amorphous As23Sb20Se57 by r2SCAN with HSE06's shift (remark: a learned potential made the glass) -> refractive index n at λ = 1550 nm 3.115
Na2HfCl6 (space group R-3, No. 148), 300 K by r2SCAN+rVV10 -> third-order anharmonic force in classically sampled thermal configurations as a percent of the harmonic force 23, four-phonon scattering as a percentage of all scattering of heat-carrying phonons 21, percentage contribution of tunneling to thermal conductivity 19
hexagonal MoC(10-10) on top of tetragonal TeO2(101) by r2SCAN+rVV10 with HSE06 band edges (remark: this method failed a lab check: a barrier's change between two metals on one substrate) -> n-SBH 1.97 eV, p-SBH 2.15 eV
LaSi3N5 (space group P212121) by DFT (r2SCAN) -> static dielectric constant 14.5
C8H11BO4 (space group P-1, No. 2) by r2SCAN+rVV10 -> heat of formation -0.48 eV per atom
Pu2O2S (space group P-3m1) by DFT (r2SCAN) -> 3p orbital population per S atom (occupied states) 4.5, occupied S 3p band centre relative to the VBM -3.71 eV
Ti6NbZn5 (space group Cmmm, No. 65) by DFT (r2SCAN) -> mean atoms-in-molecules (AIM) basin volume for Ti 12.0 Å³, mean atoms-in-molecules (AIM) basin volume for Nb 21.4 Å³, mean atoms-in-molecules (AIM) basin volume for Zn 19.0 Å³
LiBeAs (space group P4/nmm, No. 129) by Boltzmann equation in r2SCAN -> proportion of κL due to wave-like phonon tunnelling at room temperature (Boltzmann equation, r2SCAN) 2.15 %, κL,max/κL,min at room temperature (r2SCAN, BTE) 2.14, lowest directional κL at room temperature (r2SCAN, phonon BTE) 4.65 W/(m K), average frequency-normalised phonon linewidth at room temperature (Boltzmann transport, r2SCAN) 2.86 %, r²SCAN-calculated mean κph at room temperature 8.2 W/(m K)
Cs2Na2OAt2 (space group I4/mmm, No. 139) by hybrid DFT (HSE06) -> calculated direct gap Eg,dir 2.360 eV, Hill-averaged shear modulus GH 4.41 GPa, Hill Young's modulus EH 11.67 GPa, elastic constant C11 21.84 GPa, elastic constant C12 21.08 GPa, elastic constant C13 2.34 GPa
AgZn3O4 (space group P4_2/mnm, No. 136), double counting: following, bands: r2scan, kelvin: 600 by r2SCAN+DMFT at 600 K -> proportion of states on the magnetic ions at that gap's poorer edge 0.00 %
Zr5PdZn4 (space group P4/mmm, No. 123) by DFT (r2SCAN) -> density of states at the Fermi energy 0.43 per eV per atom
Ta2PtAl3 (space group R-3m, No. 166) by PET-MAD-S 1.6 (machine-learned potential) -> bulk modulus B 180 GPa
Nb2Cr3B4 (space group P2_1/c, No. 14) by DFT (r2SCAN) -> volume-normalised absorption cross-section of a small spherical particle in water over 400–700 nm 13 μm²/μm³, volume-normalised absorption cross-section of a small spherical particle in water over 700–1350 nm 4.9 μm²/μm³
NaTlZn2P2 (space group P-3m1, No. 164) by DFT (PBEsol) (remark: doubtful) -> ⟨ε∞⟩ 13.04, n_avg (long-wavelength limit, mean over directions) 3.611
In(TeO3)F (space group P2_1/c, No. 14) by r2SCAN+rVV10 shifted to the HSE06 gap -> refractive index at 589 nm for light polarized at 18° to a 1.88, index of refraction for b-polarized light (589 nm) 2.01, refractive index at 589 nm at 16° to the c axis 2.04
Ca2Mg2GeSi (space group P4mm, No. 99) by DFT (r2SCAN) -> electron effective mass 0.40 m_e